[DFT (r2SCAN)] Si2O3Br2 (P-4): volume of the conventional unit cell (14 atoms) = 404.0 Å³
[r²SCAN-L] LaCu2Ga (R-3m): unit cell volume (hexagonal axes, Z = 3) = 234.1 Å³
[SevenNet-0 (machine-learned potential)] Rh2PtAl3 (P4/mmm): unit cell volume = 83.20 Å³, number of atoms in the cell = 6
[DFT (PBEsol)] WNb2Cr2N5 (Imm2): cell volume = 192.3 Å³, number of atoms in the cell = 20